DFT results

Crystal; Space group; Case; Functional; Contrast of the reflectance between polarisations at 633 nm [points]
cubic Ta2MgBaO6; Fm-3m; wavelength: 633, thickness: 200; DFT (PBEsol); 0
orthorhombic SnCa3N; Pnma; wavelength: 633, thickness: 10; r²SCAN+rVV10; 11